DFT results

Crystal & Symmetry & Functional & Mean energy of a set of vacancies [eV] \\
\hline
Ba$_3$Rh$_4$Sn$_4$ & I$\bar{4}$3m & r²SCAN & 1.46 \\
MgAg$_3$In$_3$ & Ia$\bar{3}$d & r²SCAN & 0.02 \\
NiGaSn & F$\bar{4}$3m & r²SCAN & 0.88 \\
Ti$_2$PtSi$_2$ & P4/mbm & r²SCAN & 1.48 \\
TmAu & Cmcm & r²SCAN & 1.69 \\
W$_3$Mo & Fm$\bar{3}$m & r²SCAN & 3.41 \\
Nd$_5$Ni$_2$Sb & I4/mcm & r²SCAN & 0.74 \\
orthorhombic Ni$_2$Si & - & r²SCAN & 0.93 \\